compound; symmetry; theory; result
LaNiRuP₂; I4̄m2, no. 119; r2SCAN with spin–orbit coupling; "magnetic anisotropy energy -0.077 meV per magnetic atom; spin magnetisation 0.08 T"
C14H32B2MnO18; P-1; r2SCAN with spin–orbit coupling; "magnetic anisotropy energy 0.0062 meV per magnetic atom; spin magnetisation 0.10 T"
Ti6WCo5; Cmmm; r2SCAN with spin–orbit coupling; "magnetic anisotropy energy 0.048 meV per magnetic atom; magnetic anisotropy field 2.7 T; magnetic hardness parameter 2.48; bound on the energy product 10 kJ/m³; spin magnetisation 0.22 T"